Computed values

compound, symmetry, method, mean interband ε″ (800–2500 nm)
tetragonal calcium zirconium arsenide (CaZrAs), I4/mmm, DFT (r2SCAN), 16